Computed values

r2SCAN+rVV10 gives non-crystalline In0.79W0.13Si0.08O1.73 (remark: a learned potential made the glass) a S_vib(300 K) of 2.62 k_B per atom and a zero-point vibrational energy of 66.5 meV/atom. r2SCAN+rVV10 gives non-crystalline Te0.68Sb0.32 (remark: a learned potential made the glass) a S_vib(300 K) of 6.13 k_B per atom and a zero-point vibrational energy of 16.3 meV/atom. r2SCAN+rVV10 predicts that non-crystalline Te0.47Ge0.33Se0.2 (remark: a learned potential made the glass) has a S_vib(300 K) of 5.39 k_B per atom and a zero-point vibrational energy of 22.8 meV/atom. r2SCAN+rVV10 gives amorphous Ta64Si36 oxide (remark: a learned potential made the glass) a S_vib(300 K) of 2.23 k_B per atom and a zero-point vibrational energy of 82.5 meV/atom. r2SCAN+rVV10 predicts that non-crystalline Ge0.44Te0.31Sb0.14Se0.11 (remark: a learned potential made the glass) has a S_vib(300 K) of 5.27 k_B per atom and a zero-point vibrational energy of 22.7 meV/atom. r2SCAN+rVV10 gives non-crystalline silicon-nitrogen-hydrogen (67 at.% Si, 17 at.% N and 16 at.% H, ρ = 2.361 g/cm³) (remark: a learned potential made the glass) a S_vib(300 K) of 1.83 k_B per atom and a zero-point vibrational energy of 100 meV/atom. r2SCAN+rVV10 predicts that non-crystalline Zr0.64Si0.36O2 (remark: a learned potential made the glass) has a S_vib(300 K) of 2.04 k_B per atom and a zero-point vibrational energy of 81.2 meV/atom. r2SCAN+rVV10 predicts that non-crystalline Si-N (24 at.% N, balance Si, ρ = 2.488 g/cm³) (remark: a learned potential made the glass) has a S_vib(300 K) of 1.97 k_B per atom and a zero-point vibrational energy of 77.5 meV/atom. r2SCAN+rVV10 predicts that non-crystalline silicon-carbon-hydrogen (61 at.% Si, 5 at.% C and 34 at.% H, ρ = 2.059 g/cm³) (remark: a learned potential made the glass; the alloy has partly unmixed) has a S_vib(300 K) of 1.94 k_B per atom and a zero-point vibrational energy of 129 meV/atom. r²SCAN gives a-Co0.42Fe0.39B0.19 (remark: a learned potential made the glass) a S_vib(300 K) of 2.99 k_B per atom and a zero-point vibrational energy of 48.2 meV/atom. r2SCAN+rVV10 predicts that non-crystalline Na2O-SiO2 (molar ratio 20:80) (remark: a learned potential made the glass) has a S_vib(300 K) of 2.04 k_B per atom and a zero-point vibrational energy of 92.4 meV/atom. r2SCAN+rVV10 predicts that non-crystalline Nb0.69Ta0.18Ti0.13O2.44 (remark: a learned potential made the glass; the cells have voids) has a S_vib(300 K) of 2.36 k_B per atom and a zero-point vibrational energy of 71.8 meV/atom. r2SCAN+rVV10 predicts that non-crystalline Hf0.67Sr0.33O1.67 (remark: a learned potential made the glass) has a S_vib(300 K) of 2.72 k_B per atom and a zero-point vibrational energy of 61.4 meV/atom. r2SCAN+rVV10 gives amorphous Nb62Ti23Zr15 oxide (remark: a learned potential made the glass) a S_vib(300 K) of 2.27 k_B per atom and a zero-point vibrational energy of 71.9 meV/atom. r²SCAN gives a-Co0.7Hf0.16B0.14 (remark: a learned potential made the glass) a S_vib(300 K) of 3.50 k_B per atom and a zero-point vibrational energy of 42.1 meV/atom. r2SCAN+rVV10 predicts that non-crystalline Se0.4Ge0.32As0.28 (remark: a learned potential made the glass) has a S_vib(300 K) of 4.64 k_B per atom and a zero-point vibrational energy of 28.4 meV/atom. r2SCAN+rVV10 gives non-crystalline B0.37Si0.32Ca0.31O1.5 (remark: a learned potential made the glass) a S_vib(300 K) of 1.86 k_B per atom and a zero-point vibrational energy of 102 meV/atom. r2SCAN+rVV10 predicts that non-crystalline Mg0.5Si0.5O1.5 (remark: a learned potential made the glass) has a S_vib(300 K) of 1.79 k_B per atom and a zero-point vibrational energy of 91.4 meV/atom. r²SCAN predicts that amorphous Ta75P25 (remark: a learned potential made the glass) has a S_vib(300 K) of 4.13 k_B per atom and a zero-point vibrational energy of 33.1 meV/atom. r2SCAN+rVV10 gives non-crystalline hafnium magnesium oxynitride (Mg/(Hf+Mg) = 0.16, N/(N+O) = 0.21) (remark: a learned potential made the glass) a S_vib(300 K) of 2.43 k_B per atom and a zero-point vibrational energy of 67.8 meV/atom. r2SCAN+rVV10 gives non-crystalline aluminum silicon oxynitride (Si/(Al+Si) = 0.5, N/(N+O) = 0.19) (remark: a learned potential made the glass) a S_vib(300 K) of 1.54 k_B per atom and a zero-point vibrational energy of 99.5 meV/atom. r²SCAN gives a-Fe0.73Si0.17Nb0.1 (remark: a learned potential made the glass) a S_vib(300 K) of 3.40 k_B per atom and a zero-point vibrational energy of 39.6 meV/atom. r2SCAN+rVV10 predicts that non-crystalline Si0.58La0.3Ca0.12O1.73 (remark: a learned potential made the glass) has a S_vib(300 K) of 2.18 k_B per atom and a zero-point vibrational energy of 84.8 meV/atom. r2SCAN+rVV10 gives non-crystalline Se0.49Ga0.26Ge0.25 (remark: a learned potential made the glass) a S_vib(300 K) of 4.59 k_B per atom and a zero-point vibrational energy of 27.9 meV/atom. r2SCAN+rVV10 predicts that non-crystalline Zn0.45In0.34Sn0.21Ox (remark: a learned potential made the glass) has a S_vib(300 K) of 2.68 k_B per atom and a zero-point vibrational energy of 60.9 meV/atom. r²SCAN gives a-W0.72Ti0.28 (remark: a learned potential made the glass; some cells are partly ordered) a S_vib(300 K) of 4.27 k_B per atom and a zero-point vibrational energy of 29.2 meV/atom. r2SCAN+rVV10 gives non-crystalline silicon aluminum barium oxynitride (Al/(Si+Al+Ba) = 0.26, Ba/(Si+Al+Ba) = 0.08, N/(N+O) = 0.34) (remark: a learned potential made the glass) a S_vib(300 K) of 1.65 k_B per atom and a zero-point vibrational energy of 99.8 meV/atom. r2SCAN+rVV10 gives non-crystalline B-Si-N (32 at.% Si and 23 at.% N, balance B, ρ = 2.459 g/cm³) (remark: a learned potential made the glass; the alloy has partly unmixed) a S_vib(300 K) of 1.37 k_B per atom and a zero-point vibrational energy of 108 meV/atom. r2SCAN+rVV10 gives non-crystalline silicon boron oxynitride (B/(Si+B) = 0.23, N/(N+O) = 0.23) (remark: a learned potential made the glass) a S_vib(300 K) of 1.50 k_B per atom and a zero-point vibrational energy of 112 meV/atom. r2SCAN+rVV10 gives non-crystalline Zn0.58Sn0.42Ox (remark: a learned potential made the glass) a S_vib(300 K) of 2.59 k_B per atom and a zero-point vibrational energy of 63.1 meV/atom. r2SCAN+rVV10 predicts that non-crystalline boron aluminum silicon oxynitride (Al/(B+Al+Si) = 0.33, Si/(B+Al+Si) = 0.2, N/(N+O) = 0.45) (remark: a learned potential made the glass) has a S_vib(300 K) of 1.36 k_B per atom and a zero-point vibrational energy of 116 meV/atom. r2SCAN+rVV10 predicts that non-crystalline silicon magnesium oxynitride (Mg/(Si+Mg) = 0.07, N/(N+O) = 0.4) (remark: a learned potential made the glass) has a S_vib(300 K) of 1.47 k_B per atom and a zero-point vibrational energy of 106 meV/atom.